{"formula": "tetragonal GaAgS2", "xc": "r2SCAN", "lattice vibrational entropy at 50 K [J/(mol K)]": 23.6, "lattice vibrational entropy at 100 K [J/(mol K)]": 54.0, "lattice vibrational entropy at 200 K [J/(mol K)]": 102.4, "lattice vibrational entropy at 298 K [J/(mol K)]": 137.2, "lattice vibrational entropy at 600 K [J/(mol K)]": 203.2, "lattice vibrational entropy at 1000 K [J/(mol K)]": 253.6, "measured": "standard entropy 145.1 J/(mol K) (298 K, EMF)"}
{"formula": "Nb2MoO6", "sg": "P2/c", "xc": "r2SCAN+U", "lattice vibrational entropy at 50 K [J/(mol K)]": 8.1, "lattice vibrational entropy at 100 K [J/(mol K)]": 34.2, "lattice vibrational entropy at 200 K [J/(mol K)]": 99.9, "lattice vibrational entropy at 298 K [J/(mol K)]": 160.2, "lattice vibrational entropy at 600 K [J/(mol K)]": 295.2, "lattice vibrational entropy at 1000 K [J/(mol K)]": 404.1}